DFT (r2SCAN) gives LaNiAl11 (space group C2/m) an elastic tensor component C46 of -8.1 GPa.